- cubic Ti₃InN (Pm3̄m, No. 221), -1% biaxial strain parallel to (001): r2SCAN wavenumber of the lowest-lying optical phonon at the Brillouin zone centre (negative if imaginary) 163.1 1/cm
- CaAuAs (P63mc): PET-OMAD-S (machine-learned potential) heat of formation -0.88 eV/atom
- Mn3Ni7Ge2 (I4/mmm): r2SCAN with spin–orbit coupling spin-only magnetisation 1.27 T
- orthorhombic RbAuTe (Pmma, No. 51), electrons: HSE06 with spin–orbit coupling (PF/τ)_max (300 K) 4.0 ×10¹⁰ W/(m K² s), (PF/τ)_max (600 K) 11 ×10¹⁰ W/(m K² s), (PF/τ)_max (900 K) 19 ×10¹⁰ W/(m K² s)
- orthorhombic CaYIr₂Al (Imm2, No. 44): r2SCAN ε′(633 nm) -0.12, absorptive part ε_2 of the complex permittivity for 633 nm light 14
- orthorhombic BaGa₂O₄ (barium gallate) (Cmc2₁, No. 36): r2SCAN static dielectric constant ε_0 10.7
- cubic LuIr₇ (Fm3̄m, No. 225): r2SCAN V/N 14.9 A^3/atom
- CdGa6GeAs8 (Imm2): r2SCAN heat of formation -0.34 eV/atom
- PdInTaO6 (P42nm): r2SCAN V_zz(In) 5.56 ×10²¹ V/m², In quadrupolar asymmetry parameter η_Q 0.18, unsigned quadrupole coupling constant (QCC) of In 104 MHz, highest In NQR frequency 17.3 MHz, V_zz(Ta) -10.9 ×10²¹ V/m², Ta quadrupolar asymmetry parameter η_Q 0.99
- monoclinic SnZrSe₂Te₂ (Cm, No. 8), -2.4% biaxial strain parallel to (100): HSE06+D3(BJ) theoretical band gap E_g 0.00 eV
- monoclinic Mg₆SeS₅ (C2/m, No. 12): r2SCAN minimum Mg–S interatomic distance 2.57 angstrom, minimum Mg–Se interatomic distance 2.68 angstrom
- Hg3ZnS2Te2 (P3m1), +2.4% biaxial strain in the (0001) plane, other dimensions held: PBEsol E_strained − E_unstrained 10.34 meV per atom, mean in-plane normal stress in the tension-positive convention 2.400 GPa
- amorphous Si₀.₅₆La₀.₂₇Al₀.₁₇O₁.₀₈₃N₀.₄₆₄: r2SCAN (remark: a learned potential made the glass) energy of formation -2.594 eV/atom
- orthorhombic Y₂ZnS₄(110) surface (Pnma, No. 62), outermost layer 2 S, subsurface ZnS₂: r2SCAN surface formation energy 0.78 J/m²
- zinc tin antimonide (100)/gallium antimonide (100) heterostructure, lattice match 2: r2SCAN+rVV10 with HSE06 band edges (remark: not checked against measurements) hole barrier from the film into the substrate 0.08 eV, electron barrier from the substrate into the film -0.17 eV
- WTeSe/hafnium diselenide van der Waals heterostructure: r2SCAN+rVV10 interfacial binding energy (E_b) 15.56 meV/Å^2, interlayer separation 3.48 angstrom, interface dipole (ID) -0.051 eV